{"compound": "triclinic Rb2Li2SiO4", "space_group": "No. 2", "system": "vacancy on the Si sublattice, growth conditions giving the lowest defect formation energy", "method": "r2SCAN with HSE06 band edges", "remark": "further charges may be stable", "defect formation energy ΔHD,q (q = +2, EF = EV) [eV]": 0.97, "defect formation energy ΔHD,q (q = +1, EF = EV) [eV]": 1.68, "defect formation energy ΔHD,q (q = 0, EF = EV) [eV]": 3.38, "defect formation energy ΔHD,q (q = -1, EF = EV) [eV]": 5.86, "defect formation energy ΔHD,q (q = -2, EF = EV) [eV]": 8.91, "defect formation energy ΔHD,q (q = -3, EF = EV) [eV]": 13.45}
{"compound": "orthorhombic La3AlO6", "space_group": "No. 36", "system": "interstitial Al, growth conditions giving the lowest defect formation energy", "method": "r2SCAN with HSE06 band edges", "remark": "further charges may be stable", "defect formation energy ΔHD,q (q = +3, EF = EV) [eV]": -8.27, "defect formation energy ΔHD,q (q = +2, EF = EV) [eV]": -4.03, "defect formation energy ΔHD,q (q = +1, EF = EV) [eV]": 0.10}
{"compound": "orthorhombic ZnSb", "space_group": "Pbca", "system": "Ge on Sb's site, in the growth that favours it most", "method": "r2SCAN with HSE06 band edges", "defect formation energy ΔHD,q (q = 0, EF = EV) [eV]": 0.49, "defect formation energy ΔHD,q (q = -1, EF = EV) [eV]": 0.49}
{"compound": "NdGa3(BO3)4", "space_group": "R32", "system": "O vacancy, site 18f at 0.03 0.22 0.19, in the growth that favours it most", "method": "r2SCAN with HSE06 band edges", "defect formation energy ΔHD,q (q = +2, EF = EV) [eV]": -4.76, "defect formation energy ΔHD,q (q = +1, EF = EV) [eV]": -0.49, "defect formation energy ΔHD,q (q = 0, EF = EV) [eV]": 2.64, "defect formation energy ΔHD,q (q = -1, EF = EV) [eV]": 8.03, "defect formation energy ΔHD,q (q = -2, EF = EV) [eV]": 13.06}
{"compound": "tetragonal Zr3TiO8", "space_group": "No. 121", "system": "Al dopant on a Ti site, growth conditions giving the lowest defect formation energy", "method": "r2SCAN with HSE06 band edges", "defect formation energy ΔHD,q (q = -1, EF = EV) [eV]": 2.62}
{"compound": "orthorhombic lithium selenoindate (LiInSe2)", "space_group": "No. 33", "system": "Ni dopant on a Li site, growth conditions giving the lowest defect formation energy", "method": "r2SCAN+rVV10 with HSE06 band edges", "remark": "further charges may be stable", "defect formation energy ΔHD,q (q = +2, EF = EV) [eV]": -0.70, "defect formation energy ΔHD,q (q = +1, EF = EV) [eV]": -0.82, "defect formation energy ΔHD,q (q = 0, EF = EV) [eV]": 0.63, "defect formation energy ΔHD,q (q = -1, EF = EV) [eV]": 3.25}
{"compound": "monoclinic CsTeSe3", "space_group": "No. 14", "system": "As dopant on a Se site, Wyckoff 4e, fractional coordinates (0.45, 0.2, 0.58), defect formation energy minimized over allowed chemical potentials", "method": "r2SCAN+rVV10 with HSE06 band edges", "remark": "further charges may be stable", "defect formation energy ΔHD,q (q = +1, EF = EV) [eV]": 0.96, "defect formation energy ΔHD,q (q = 0, EF = EV) [eV]": 0.92, "defect formation energy ΔHD,q (q = -1, EF = EV) [eV]": 1.20}
{"compound": "MgZnS2", "space_group": "P-4m2", "system": "Eu on Zn's site, in the growth that favours it most", "method": "r2SCAN with HSE06 band edges", "defect formation energy ΔHD,q (q = +1, EF = EV) [eV]": 0.16, "defect formation energy ΔHD,q (q = 0, EF = EV) [eV]": 1.31}
{"compound": "trigonal CaMg2As2", "space_group": "No. 164", "system": "Mg on the Ca site, growth conditions giving the lowest defect formation energy", "method": "r2SCAN with HSE06 band edges", "defect formation energy ΔHD,q (q = 0, EF = EV) [eV]": 0.35}
{"compound": "orthorhombic calcium silicon nitride", "system": "Tb dopant on a Ca site, Wyckoff position 8c at (0.15, 0.23, 0.19), growth conditions giving the defect its lowest formation energy", "method": "r2SCAN with HSE06 band edges", "remark": "further charges may be stable", "defect formation energy ΔHD,q (q = +1, EF = EV) [eV]": -2.26, "defect formation energy ΔHD,q (q = 0, EF = EV) [eV]": 1.61, "defect formation energy ΔHD,q (q = -1, EF = EV) [eV]": 6.46}
{"compound": "tetragonal MgCdTe2", "space_group": "No. 122", "system": "Mg on the Cd site, growth conditions giving the lowest defect formation energy", "method": "r2SCAN+rVV10 with HSE06 band edges", "defect formation energy ΔHD,q (q = +2, EF = EV) [eV]": 0.97, "defect formation energy ΔHD,q (q = 0, EF = EV) [eV]": -0.01}
{"compound": "orthorhombic La3InO6", "space_group": "No. 36", "system": "H interstitial, growth conditions giving the lowest defect formation energy", "method": "r2SCAN with HSE06 band edges", "defect formation energy ΔHD,q (q = +1, EF = EV) [eV]": -1.92, "defect formation energy ΔHD,q (q = -1, EF = EV) [eV]": 4.39}